First-principles data

compound & space group & functional & remark & result \\
\hline
pyrochlore Y2Hf2O7 & - & DFT-PBE & - & unit cell volume 1158 Å³; number of atoms in the cell 88 \\
palladium antimonide (PdSb2) & Fm-3m, No. 225 & SevenNet-l3i5 (machine-learned potential) & - & unit cell volume 294.5 Å³; number of formula units Z 4 \\
orthorhombic CrVO4 & - & DFT-PBE & - & unit cell volume (24 atoms) 284.8 Å³ \\
ordered HfGa0.5Al1.5 & R-3m, No. 166 & WC & - & unit cell volume (hexagonal axes) 303.9 Å³; number of atoms in the cell 18 \\
gallium antimonide (Ga2Sb) & P63/mmc, No. 194 & DFT-r2SCAN & - & unit cell volume 131.8 Å³; number of atoms in the cell 6 \\
intermetallic MgMn6Ga6 & P6/mmm, No. 191 & DFT-PBEsol & doubtful & unit cell volume 177.8 Å³; number of atoms in the cell 13 \\
GaAl2PAs2 & P3m1, No. 156 & PET-MAD-S 1.6 (machine-learned potential) & - & unit cell volume 132.2 Å³; number of atoms in the cell 6; volume per atom 22.04 Å³ \\
Ti4Pt4AlInSb2 & I-4, No. 82 & DFT-r2SCAN & - & unit cell volume 463.8 Å³; number of formula units Z 2 \\